Simulation summary

Q: What does DFT-HSE06 give for Cu1 La2 N3 (space group Immm) (+2.4% biaxial strain in the (100) plane, other dimensions held)?
A: The net magnetization is 0.04 Bohr magnetons per atom.

Task: estimate the DFT-r2SCAN result for Ti2PdC (space group R3m).
Answer: net magnetization 0.10 Bohr magnetons per atom

Q: What does r²SCAN+U+rVV10 give for Cu1 Ga2 O12 Si4 (space group C2) (remark: the magnetic order is undecided)?
A: The net magnetization is 0.05 Bohr magnetons per atom.

Q: What does DFT-r2SCAN give for AuCl (gold monochloride) (space group P4_2/ncm)?
A: The net magnetization is 0.00 Bohr magnetons per atom.

Task: estimate the r²SCAN+U result for Cd1 Ho1 Mn1 O6 Sc1 (space group R3) (remark: 4f moments left out).
Answer: net magnetization 0.00 Bohr magnetons per atom

Q: What does r²SCAN+U give for F6 Mo1 Rb1 (space group Immm)?
A: The net magnetization is 0.12 Bohr magnetons per atom.

Q: What does DFT-r2SCAN give for Li5(B2H7)2(BH4)3 (space group P21/c)?
A: The net magnetization is 0.00 Bohr magnetons per atom.

Task: estimate the r²SCAN+rVV10 result for TlBaCaY(C2O4)4·8H2O (space group I-4).
Answer: net magnetization 0.00 Bohr magnetons per atom